DFT results

Formula; Space group; Theory; Remark; Result
Ta3Ag2; I4/mmm; PET-MAD-S 1.6 (machine-learned potential); -; unit cell volume (10 atoms) 175.3 Å³
InGa2UBr8; P2/m; r²SCAN+rVV10; -; "volume of the conventional unit cell 398.8 Å³; number of atoms in the cell 12"
AlBN2; P-4m2; PET-OMat-S+D3(BJ) (machine-learned potential); -; cell volume (Z = 1) 32.22 Å³
C8H6BrN3O2; P-1; r²SCAN+D3(BJ); -; "cell volume V 427.4 Å³; number of atoms in the cell 40; volume per atom 10.69 Å³"
Li2Mn3(BO3)3; P1; r²SCAN+U; -; cell volume V (Z = 1) 174.1 Å³
LiInSeS; I2_12_12_1; AM05; -; volume of the conventional unit cell (16 atoms) 391.5 Å³
CdScAu2Si2; P-6m2; OFR2; -; "cell volume 106.8 Å³; number of formula units Z 1"
eta-AuSn4; Ccce; PET-OMat-S (machine-learned potential); -; unit cell volume (20 atoms) 528.9 Å³
NbW2Pt2Si6; Cm; r²SCAN+SOC; -; "cell volume (Z = 2) 318.4 Å³; volume per atom 14.47 Å³"
Hf4MnCu; P4/mmm; PET-OMat-S (machine-learned potential); -; "unit-cell volume 109.7 Å³; number of formula units Z 1; volume per atom 18.28 Å³"
RbTl4F5; I-4; PBE0; -; "unit cell volume 463.8 Å³; number of formula units Z 2"
hexagonal Li3P; P63/mmc; DFT-PBEsol; doubtful; "cell volume 114.7 Å³; number of atoms in the cell 8; volume per atom 14.34 Å³"
Pd2In3; P-3m1; DFT-PBEsol; -; "cell volume 98.08 Å³; number of formula units Z 1"
RbYVCl6; P-31c; r²SCAN+U+rVV10; -; "unit cell volume 549.2 Å³; number of atoms in the cell 18"
Zr6NiZn5; Immm; DFT (r2SCAN); -; volume of the conventional unit cell (24 atoms) 433.7 Å³
ZrNi2Sn; P6_3/mmc; DFT (r2SCAN); -; unit cell volume (Z = 2) 126.9 Å³
LuZrN2; R-3m; rev-vdW-DF2; -; cell volume V (hexagonal axes, 12 atoms) 149.6 Å³
KCu2Te2; I4/mmm; DFT-PBEsol; -; "volume of the conventional unit cell 247.7 Å³; number of formula units Z 2"
ScInHfS5; P-1; r²SCAN+rVV10; -; "volume of the unit cell 1475 Å³; number of atoms in the cell 64"
Y2HfP3; I4/mmm; HISS; -; "volume of the unit cell (12 atoms) 248.7 Å³; volume per atom 20.72 Å³"
Fr2Sb2As; Fmmm; PET-MAD-S 1.6 (machine-learned potential); -; unit cell volume (Z = 8) 1985 Å³
PbSnO3; P4mm; DFT-PBE; -; "volume of the unit cell 71.49 Å³; number of formula units Z 1; volume per atom 14.30 Å³"
Ce2Th2Te7; Cm; r²SCAN+rVV10; -; unit cell volume (Z = 2) 719.2 Å³
SrAg2Se2; C2/c; DFT (r2SCAN); -; "volume of the conventional unit cell (20 atoms) 515.1 Å³; volume per atom 25.75 Å³"
Na4Cd4P2BiSb; Pm; DFT (r2SCAN); -; "cell volume V (Z = 1) 301.8 Å³; volume per atom 25.15 Å³"
Ti2VB6; P6/mmm; DFT (r2SCAN); -; "cell volume V 74.24 Å³; number of atoms in the cell 9"
GaIn3PAs3; Cm; hybrid DFT (HSE06); -; "volume of the conventional unit cell 421.2 Å³; number of formula units Z 2"
Ti2Nb2Mo3; C2/m; DFT (r2SCAN); -; "volume of the conventional unit cell (Z = 2) 230.2 Å³; volume per atom 16.44 Å³"
SnZrGe2; P-4m2; MACE-MPA-0 (machine-learned potential); -; "conventional cell volume 118.9 Å³; number of atoms in the cell 4"
β-BaCu2S2; -; hybrid DFT (HSE06); -; unit-cell volume (10 atoms) 193.5 Å³
MgFeO2; Fddd; r²SCAN+U; -; volume of the conventional unit cell (Z = 8) 312.6 Å³
WGeSi; Cmcm; DFT (r2SCAN); -; unit cell volume (12 atoms) 170.9 Å³